{"formula": "amorphous nickel-titanium-tantalum-nitrogen (68 at.% Ni, 12 at.% Ti, 11 at.% Ta and 9 at.% N)", "xc": "r²SCAN", "remark": "a learned potential made the glass; not converged", "thermopower at 300 K [μV/K]": 1.3}
{"formula": "amorphous nickel-tungsten-iridium-boron (50 at.% Ni, 24 at.% W, 14 at.% Ir and 12 at.% B)", "xc": "r²SCAN", "remark": "a learned potential made the glass; not converged", "thermopower at 300 K [μV/K]": 2.9}